Computed values

LiPtCl4 (space group C2/c)
functional: r2SCAN+rVV10
hole density-of-states effective mass: 12 mₑ
effective density of states in the valence band at room temperature: 9.9e+20 cm^-3
energy separation to the next valence band of the same spin: 0.00 eV

PrNi (space group Cmcm)
functional: r²SCAN
remark: 4f levels left out
computed band gap: 0.00 eV

manganese(III) arsenate (MnAsO4) (space group P21/c), T = 300 K
functional: r2SCAN+U
cubic anharmonic force as a percentage of the harmonic force at classical thermal displacements: 15
percent of heat-carrying phonon scattering due to four-phonon processes: 18
coherence contribution to lattice thermal conductivity in percent: 15

palladium diselenide (PdSe2) (space group C2/m)
functional: r²SCAN
ε_2 at 0.5 eV excluding the intraband (Drude) term: 64
ε_2 at 0.75 eV excluding the intraband (Drude) term: 53
ε_2 at 1 eV excluding the intraband (Drude) term: 30
ε_2 at 1.25 eV excluding the intraband (Drude) term: 26
ε_2 at 1.5 eV excluding the intraband (Drude) term: 25
ε_2 at 2 eV excluding the intraband (Drude) term: 18

half-Heusler TiNiGe (space group F-43m), at 300 K
functional: r²SCAN
lattice thermal conductivity: 26 W/m·K
κ_L (isotopically pure): 30 W/m·K
lattice thermal conductivity at a crystallite size of 100 nm: 15 W/m·K
phononic thermal diffusivity: 10 mm²/s
constant-volume heat capacity: 2.53 MJ/(m³ K)
anharmonic phonon linewidth as a percentage of phonon frequency (weighted by heat capacity): 0.31

ZrRuMnAl (space group F-43m)
functional: GGA-PBEsol
elastic stiffness coefficient c12: 134.1 GPa
elastic stiffness coefficient c44: 96.76 GPa
largest local magnetic moment (spin contribution): 1.960 Bohr magnetons
Poisson's ratio from the Hill-averaged bulk and shear moduli: 0.300
longitudinal acoustic velocity (polycrystalline average): 6.046 km s⁻¹
aggregate shear-wave velocity V_S: 3.229 km s⁻¹

neodymium vanadate (NdVO4) (space group I41/amd), T = 600 K
functional: r²SCAN
cubic anharmonic force as a percentage of the harmonic force at classical thermal displacements: 20
percent of heat-carrying phonon scattering due to four-phonon processes: 13
coherence contribution to lattice thermal conductivity in percent: 9

ScIr3Si7 (space group R-3c), (11-23) surface, ending in Si over Si and 2 Si
functional: r²SCAN
work function φ: 4.74 eV

MnFe3Al (space group P21/c)
functional: r²SCAN
elastic constant C11: 224 GPa
elastic constant C12: 80.6 GPa
elastic constant C13: 67.2 GPa
elastic constant C22: 240 GPa
elastic constant C23: 32.6 GPa
elastic constant C33: 286 GPa

HfSe2Cl12 (space group Fdd2)
functional: r2SCAN+rVV10
electric field gradient V_zz at Hf: -1.53 ×10²¹ V/m²
quadrupole asymmetry parameter for hafnium: 0.25
Hf quadrupolar coupling magnitude: 125 MHz
highest NQR transition frequency for Hf: 26.6 MHz
electric field gradient V_zz at Se: -15.4 ×10²¹ V/m²
quadrupole asymmetry parameter for selenium: 0.06

La2YBi2 (space group P4/mbm)
functional: r2SCAN+rVV10
magnetic moment per atom: 0.00 μ_B/atom

CsZnBr3 (space group C2/m)
functional: r2SCAN+rVV10
K_0: 13 GPa

Sc3Mg2Cu3 (space group Immm)
functional: r²SCAN
density of states at the Fermi level: 0.66 per eV per atom

silver/gallium nitride (000-1) Schottky contact
functional: r2SCAN with HSE06 band edges
remark: this method failed its lab check
n-SBH: 3.09 eV
p-SBH: 0.06 eV
experiment: Ag on GaN: Schottky barrier for electrons 0.9 eV ((0001) face, laterally homogeneous, image-force corrected, I/V)

Mg(SH)Cl (space group P63mc)
functional: r2SCAN+rVV10
computed E_g (direct): 4.14 eV

Rb2S2O3·H2O (space group C2/m)
functional: r²SCAN
energy above the convex hull: 44 meV atom⁻¹
cohesive energy (E_coh): 3.81 eV atom⁻¹
mass density: 3.03 g cm⁻³

silver metagermanate (Ag2GeO3) (space group Imm2)
functional: RPA@r2SCAN
ΔH_f: -0.91 eV atom⁻¹

MgAl2SiN4 (space group I-42m), conduction-band electrons
functional: HSE06 + spin-orbit coupling
Seebeck coefficient at 900 K and a carrier concentration of 1e+18 cm⁻³: -516 μV K⁻¹
Seebeck coefficient at 900 K and a carrier concentration of 1e+19 cm⁻³: -320 μV K⁻¹
Seebeck coefficient at 900 K and a carrier concentration of 1e+20 cm⁻³: -144 μV K⁻¹

HgZn3S4 (space group Cm), under an applied pressure of 1.5 GPa
functional: r2SCAN+D3(BJ)-ATM
computed band gap: 1.71 eV

VNi4Ge (space group C2/m)
functional: r²SCAN
per-atom electron population of the occupied Ge(4p) states: 3.3
band center ε_4p − E_F of occupied Ge states: -4.87 eV

SrCu2GeSe4 (space group Ama2), Sr-site Tb (TbSr), under the most favorable growth conditions for the defect
functional: r2SCAN with HSE06 band edges
defect formation energy at the valence band maximum (q = +1): 0.46 eV
defect formation energy at the valence band maximum (q = -1): 3.43 eV

CdIn2SnSb4 (space group Pmn21)
functional: r2SCAN+rVV10
magnetic moment per atom: 0.00 μ_B/atom

SrC4O4·3H2O (space group P-1)
functional: r2SCAN+rVV10
electric field gradient V_zz at Sr: -2.07 ×10²¹ V/m²
quadrupole asymmetry parameter for strontium: 0.80
Sr quadrupolar coupling magnitude: 15.3 MHz
highest NQR transition frequency for Sr: 2.41 MHz

ZnCoGe2O6 (space group P-1)
functional: r2SCAN+U
elastic constant C45: 1.6 GPa
elastic constant C46: 3.3 GPa
elastic constant C56: -9.7 GPa

SnGeS3 (space group P21/c)
functional: r2SCAN+rVV10
average electron effective mass: 1.00 mₑ

C12H8AgN2O4 (space group P21/c)
functional: r2SCAN+rVV10
per-atom electron population of the occupied Ag(4d) states: 9.5
occupied Ag 4d band center relative to the valence band maximum: -3.45 eV
per-atom electron population of the occupied C(2p) states: 2.6
occupied C 2p band center relative to the valence band maximum: -5.56 eV
per-atom electron population of the occupied O(2p) states: 4.7
occupied O 2p band center relative to the valence band maximum: -3.50 eV

NbRuAu (space group Cmcm), (100) facet, 6.1 Å thick film
functional: r²SCAN
average DOS within approximately ±0.2 eV of the Fermi level: 0.808 states/eV per atom

TiVZn (space group P21/m)
functional: r²SCAN
largest local spin moment inside an integration sphere: 1.31 Bohr magnetons

antimony phosphate (SbPO4) (space group P21/m)
functional: r2SCAN+rVV10 and r2SCAN
frequency of the most intense IR-active phonon: 1023 1/cm
intensity of the strongest IR band: 1780 km/mol
sum of IR intensities: 6099 km/mol
largest ω_LO among the polar modes: 1195 1/cm

3C-silicon carbide (space group F-43m), complex of Si-site P and Si-site Al (PSi–AlSi)
functional: r²SCAN
binding energy of the complex for Al_Si′ + P_Si• ⇌ (Al_Si–P_Si)× (> 0 is attractive): 0.49 eV

TaAlGe (space group C2/c)
functional: r²SCAN
real relative permittivity (n² − k²) at 633 nm: 7.5
ε″(633 nm): 20

CaPt2B (space group P6222)
functional: r2SCAN+rVV10
mass density: 11.39 g cm⁻³
energy above the lowest-energy combination of other phases: -3 meV atom⁻¹
cohesive energy (E_coh): 6.04 eV atom⁻¹
DOS(E_F): 0.41 per eV per atom